Compound  Space group  Case  Method  Remark  Energy per atom referenced to the P-3m1-ordered phase with 0% unlike pairs [meV/atom]
Ga$_{2}$TeS  P-3m1  P-3m1 ordering, 17% unlike pairs  vdW-DF3-opt1  doubtful: it includes the strain energy of another functional's geometry  -0.137